First-principles data

With DFT (PBE), we obtain for Ca2MnTiO6 (P21/c) a unit-cell volume of 218.6 Å³, a number of atoms in the cell of 20 and a volume per atom of 10.93 Å³. Calculations on hexagonal close-packed lanthanum with r2SCAN meta-GGA yield a volume of the conventional unit cell (2 atoms) of 75.80 Å³. Calculations on monoclinic Na<sub>3</sub>FeSiCO<sub>7</sub> (P2<sub>1</sub>/m) with DFT (PBEsol) (remark: not the ground state) yield a cell volume (Z = 2) of 301.7 Å³. With r2SCAN+rVV10, we obtain for monoclinic Na<sub>3</sub>TaSe<sub>4</sub> (P2<sub>1</sub>) a unit cell volume (Z = 2) of 433.8 Å³ and a volume per atom of 27.11 Å³. With PET-OMat-S (machine-learned potential), we obtain for tetragonal LaYIr<sub>2</sub>B<sub>2</sub>N<sub>2</sub> (P4mm) a cell volume (Z = 1) of 110.0 Å³ and a volume per atom of 13.75 Å³. With PBE+U, we obtain for Eu2ZnGe3 (P-3m1) a cell volume V of 293.8 Å³ and a number of atoms in the cell of 12. Calculations on trigonal ordered W<sub>0.5</sub>Mo<sub>0.5</sub>Se<sub>1.75</sub>Te<sub>0.25</sub> (P3m1) with SevenNet-0+D3(BJ) (machine-learned potential) yield a unit cell volume of 248.5 Å³, a number of atoms in the cell of 12 and a volume per atom of 20.71 Å³. Calculations on tetragonal HfSnO<sub>4</sub> (P-4m2) with BLYP yield a cell volume of 74.00 Å³ and a number of formula units Z of 1. Calculations on NaLi2PtH3 (P4/mmm) with r2SCAN meta-GGA yield a unit-cell volume (Z = 1) of 76.72 Å³. Calculations on monoclinic Pb<sub>3</sub>C<sub>2</sub>Ge (Cm) with DFT (PBEsol) yield a unit cell volume of 267.3 Å³, a number of atoms in the cell of 12 and a volume per atom of 22.27 Å³. Calculations on monoclinic CdZn<sub>3</sub>S<sub>2</sub>Te<sub>2</sub> (Pm) with B1WC yield a unit cell volume of 197.6 Å³ and a number of formula units Z of 1. Calculations on Ti2Mo3 (R-3m) with BLYP yield a cell volume V (hexagonal axes, Z = 3) of 247.1 Å³. Calculations on monoclinic SnPbMg<sub>2</sub>SeTe<sub>3</sub> (Pm) with BEEF-vdW yield a unit cell volume of 279.6 Å³ and a number of atoms in the cell of 8. Calculations on monoclinic Ba<sub>2</sub>Al (C2/m) with PET-MAD-S 1.6 (machine-learned potential) yield a cell volume (12 atoms) of 581.4 Å³ and a volume per atom of 48.45 Å³. With B3LYP, we obtain for orthorhombic LiNiPO<sub>4</sub> (lithium nickel phosphate) (Pnma) a conventional cell volume (Z = 4) of 282.2 Å³. Calculations on trigonal VWMoSe<sub>6</sub> (P3m1) with rVV10 yield a unit-cell volume (Z = 1) of 190.7 Å³.